Simulation summary

compound  space group  case  theory  result
NiCr5O9  P-3  -  r²SCAN+U  computed minimum direct band gap 0.30 eV
LaTiTaIr2  I-4m2  -  DFT (r2SCAN)  Ta–Ir nearest-neighbor distance 2.57 Å; Ti–Ir nearest-neighbor distance 2.57 Å; La–Ir nearest-neighbor distance 3.39 Å
PtAu2Sn6  #162  -  DFT (r2SCAN)  reflectivity for light of wavelength 450 nm 70 %; reflectivity for light of wavelength 550 nm 70 %; reflectivity for light of wavelength 633 nm 68 %; reflectivity for light of wavelength 650 nm 68 %
YZn2Ge2  #63  -  DFT (r2SCAN)  average interband contribution to Im(ε) in the 800–2500 nm range 34
Ti3NbIn2C2  #156  (01-11) slab  DFT (PBEsol)  surface energy σ 2.17 J/m2
Y3FeCo6Ni2  #166  -  r²SCAN + spin-orbit coupling  Co orbital magnetic moment (spin quantization axis along c) 0.087 μB; Ni orbital magnetic moment (spin quantization axis along c) 0.042 μB; orbital moment of Fe for a-axis magnetisation 0.055 μB; orbital moment of Co for a-axis magnetisation 0.081 μB; orbital moment of Ni for a-axis magnetisation 0.044 μB
Mn4AlGe  #38  (113) slab  DFT (r2SCAN)  surface energy σ 1.38 J/m2
Mg2ZrAg  #123  -  DFT (r2SCAN)  EFG V_zz (Mg) -0.60 ×10²¹ V/m²; η of the EFG at Mg 0.03; Mg quadrupolar coupling magnitude 2.90 MHz; highest-frequency Mg NQR line 0.870 MHz; EFG V_zz (Zr) -1.04 ×10²¹ V/m²; η of the EFG at Zr 0.95